First-principles data

We ran r2SCAN on KYLuF₇ [Amm2] and found that its unit cell volume is 329.7 Å³ and its number of formula units Z is 2. We ran PBEsol on Fe5RhCu2 [I4/mmm] and found that its unit cell volume is 186.3 Å³ and its number of formula units Z is 2. When WPd₆In [P4/mmm] is calculated with PET-OMat-S (machine-learned potential), the cell volume V is 126.5 Å³ and the number of formula units Z is 1. When MgCd₂O₃ [Cc] is calculated with WC, the cell volume (Z = 4) is 355.0 Å³ and the volume per atom is 14.79 Å³. When ZrSnS3Se [P3m1] is calculated with rev-vdW-DF2, the unit-cell volume is 141.8 Å³ and the number of atoms in the cell is 6. When LiHfZr2 [Pmm2] is calculated with PBEsol, the volume of the conventional unit cell is 83.70 Å³, the number of atoms in the cell is 4 and the volume per atom is 20.92 Å³. We ran SevenNet-l3i5 (machine-learned potential) on SrZn₂Ag [P4/mmm] and found that its unit-cell volume is 89.73 Å³ and its number of formula units Z is 1. When EuAgGa₃ [I4mm] is calculated with PET-OMat-S (machine-learned potential) (remark: not the ground state), the unit cell volume is 212.9 Å³ and the number of formula units Z is 2. We ran WC on CdMgS₂ [I4̄2d] and found that its unit cell volume is 383.4 Å³ and its number of formula units Z is 4. When SrZn₂SiAs [I4mm] is calculated with HSE12s, the cell volume V is 206.1 Å³ and the number of atoms in the cell is 10. We ran r2SCAN on Pb₂YPdO₆ [Cmmm] and found that its cell volume V (Z = 2) is 288.4 Å³. When Cd₄ZnHgSe₅Te [Cm] is calculated with PET-MAD-S 1.6 (machine-learned potential), the cell volume is 693.1 Å³, the number of atoms in the cell is 24 and the volume per atom is 28.88 Å³.